Calculated properties

compound, symmetry, method, result
Ag1 As1 Sc2 Se2, "I-4m2, tetragonal", DFT-PBEsol, volume of the conventional unit cell 322.7 Å³; number of atoms in the cell 12
fluorite-type NiSi2, -, DFT-HSE06, volume of the conventional unit cell 156.1 Å³; number of formula units Z 4
Ca2La2Al3GaSi4, Cm, DFT-PBEsol, volume of the conventional unit cell (24 atoms) 523.0 Å³
geikielite (MgTiO3), R-3, SevenNet-0 (machine-learned potential), "volume of the conventional unit cell (hexagonal axes, 30 atoms) 316.4 Å³"
Ge2 Hf1 O8 Si1, "C2/m, monoclinic", DFT-r2SCAN, volume of the conventional unit cell 231.6 Å³; number of atoms in the cell 24
Mo3Zn, Pm-3n, MS-B86bl, volume of the conventional unit cell (Z = 2) 119.4 Å³
Au1 Sb1 Sr2, "Amm2, orthorhombic", DFT (LDA), volume of the conventional unit cell 237.3 Å³; number of formula units Z 2
Pt1 Sr1 Zn1, "P-6m2, hexagonal", DFT-r2SCAN, volume of the conventional unit cell (Z = 1) 70.81 Å³
Se4 Tl2 Zn1, "I-4, tetragonal", DFT-r2SCAN, volume of the conventional unit cell 397.5 Å³; number of atoms in the cell 14
B1 Fe3 Sc3 Si2, "P-62m, hexagonal", DFT-r2SCAN, volume of the conventional unit cell (Z = 1) 131.9 Å³; volume per atom 14.66 Å³
Hf1 O6 Pb2 Ti1, "Pmm2, orthorhombic", DFT-PBE, volume of the conventional unit cell 139.3 Å³; number of atoms in the cell 10
K4 O8 Tl1 Y3, "R-3m, rhombohedral", DFT-r2SCAN, "volume of the conventional unit cell (hexagonal axes, 48 atoms) 766.1 Å³"
Br3 Cl3 K2 Ru1, "R3m, rhombohedral", PET-OMat-S (machine-learned potential), "volume of the conventional unit cell (hexagonal axes, 27 atoms) 812.2 Å³"
Mn3 Ni1 Y2, "R-3m, rhombohedral", DFT-r2SCAN, "volume of the conventional unit cell (hexagonal axes, Z = 3) 333.5 Å³"
Bi2 F4 O1, "R-3m, rhombohedral", HSE06+D3, "volume of the conventional unit cell (hexagonal axes, Z = 3) 337.9 Å³"
C15 N1 Ti18, "C2/m, monoclinic", DFT-r2SCAN, volume of the conventional unit cell 729.0 Å³; number of atoms in the cell 68